We ran r2SCAN on YAgP2 [P4/nmm] and found that its mean Bader charge on yttrium atoms is 1.82 e, its mean Bader charge on silver atoms is 0.08 e and its mean Bader charge on phosphorus atoms is -0.95 e.